cubic IrCoGe2 (No. 225), (110) face, 4.2-Å-thick slab by PBEsol+DMFT → Sommerfeld parameter γ 10.544 mJ/(mol K²)
Ti2CO (I41/amd) by PBEsol+DMFT → Sommerfeld parameter γ 4.748 mJ/(mol K²)
tetragonal RhPt2Zn4 (No. 139) by PBEsol+DMFT → Sommerfeld parameter γ 4.816 mJ/(mol K²)
orthorhombic Sc2MnCuSn4 (No. 38), with the lattice vectors of Sc2MnCuGa4 by PBEsol+DMFT → Sommerfeld parameter γ 11.120 mJ/(mol K²)
orthorhombic Nb2VCN2 (No. 38) by PBEsol+DMFT → Sommerfeld parameter γ 8.508 mJ/(mol K²)
PtNi (Pmmn), +1% uniaxial strain along [001] by PBEsol+DMFT → Sommerfeld parameter γ 17.630 mJ/(mol K²) [experimental value: unstrained Pt0.5Ni0.5 (alloy, disordered fcc, Fm-3m): Sommerfeld coefficient 12.81 mJ/(mol K²) (polycrystal, disordered, low-temperature specific heat)]
monoclinic TiAsTe4 (No. 10) by PBEsol+DMFT → Sommerfeld parameter γ 5.856 mJ/(mol K²)
tetragonal Sc2IrCo (No. 123), P4/mmm ordering, 33% unlike pairs by PBEsol+DMFT → Sommerfeld parameter γ 5.684 mJ/(mol K²)
NiCu4, (110) film, about 8 Å thick ({210} on the underlying cubic axes) by PBEsol+DMFT → Sommerfeld parameter γ 7.785 mJ/(mol K²)
orthorhombic Li2LaRh (No. 63) by PBEsol+DMFT → Sommerfeld parameter γ 5.352 mJ/(mol K²)
Mn5Co (Pmmm) by PBEsol+DMFT → Sommerfeld parameter γ 23.364 mJ/(mol K²)
cubic RhCoZnAl (No. 216), (110) face, 6.2-Å-thick slab by PBEsol+DMFT → Sommerfeld parameter γ 35.180 mJ/(mol K²)
rhombohedral Zr3VC2N2 (No. 166) by PBEsol+DMFT (remark: not the ground state) → Sommerfeld parameter γ 25.320 mJ/(mol K²)
tetragonal Ba2SrRuO6 (No. 87) by PBEsol+DMFT (remark: not the ground state) → Sommerfeld parameter γ 60.05 mJ/(mol K²)
Zr3Rh2NiGa3 (P-62m) by PBEsol+DMFT → Sommerfeld parameter γ 13.671 mJ/(mol K²)
orthorhombic TiSe (No. 62), biaxially strained by -3.6% in the (001) plane by PBEsol+DMFT → Sommerfeld parameter γ 3.210 mJ/(mol K²)